Within r2SCAN+rVV10, amorphous Ge24Se62Te14 (remark: a learned potential made the glass) is found to have a harmonic heat capacity (500 K) of 0.290 J/(g K) and a harmonic heat capacity (600 K) of 0.292 J/(g K).